Simulation summary

monoclinic Cu3 F6 K1 O8 P3 [No. 15] / r2SCAN+U / magnetic moment: 3.00 μB/formula unit